Calculated properties

| compound | symmetry | case | theory | remark | result |
|---|---|---|---|---|---|
| amorphous Ti51Bi49 oxide | - | - | r2SCAN+rVV10 | a learned potential made the glass | vibrational entropy at 300 K 2.75 k_B per atom; zero-point energy (ZPE) 62.4 meV per atom |
| Cr3N2 | - | (0001)-oriented slab, roughly 7 angstroms thick | PBEsol+DMFT | - | coefficient of the T-linear term in the electronic heat capacity 17.445 mJ/(mol K²) |
| Sc6MgPd5 | Immm | - | DFT-r2SCAN | - | energy above hull (E_hull) 23 meV per atom; cohesive energy E_c 4.62 eV atom⁻¹; N(E_F) 0.68 per eV per atom; bare Sommerfeld coefficient 19.3 mJ/(mol K²); ρ 6.19 g cm⁻³ |
| Ag8In2Ga3 | P2/m | - | DFT-r2SCAN | - | energy above hull (E_hull) 68 meV per atom; cohesive energy E_c 2.76 eV atom⁻¹; N(E_F) 0.29 per eV per atom; bare Sommerfeld coefficient 8.8 mJ/(mol K²); ρ 9.02 g cm⁻³ |
| Ba2WO3F4 | Cc | - | DFT-r2SCAN | - | entropy of lattice vibrations at 50 K 31 J/(mol K); entropy of lattice vibrations at 100 K 91 J/(mol K); entropy of lattice vibrations at 200 K 197 J/(mol K); entropy of lattice vibrations at 298 K 276 J/(mol K); entropy of lattice vibrations at 600 K 433 J/(mol K); entropy of lattice vibrations at 1000 K 556 J/(mol K) |
| cesium dichloroiodide (CsICl2) | R-3m | - | r2SCAN+rVV10 | - | C_V at 50 K 56.8 J/(mol K); C_V at 100 K 80.4 J/(mol K); C_V at 200 K 93.6 J/(mol K); C_V at 298 K 96.8 J/(mol K); C_V at 600 K 98.8 J/(mol K); C_V at 1000 K 99.6 J/(mol K) |
| Cr3MnSn2 | P4mm | - | PBEsol+DMFT | - | coefficient of the T-linear term in the electronic heat capacity 30.672 mJ/(mol K²) |
| amorphous B44Si34Na22 oxide | - | - | r2SCAN+rVV10 | a learned potential made the glass | vibrational entropy at 300 K 1.91 k_B per atom; zero-point energy (ZPE) 107 meV per atom |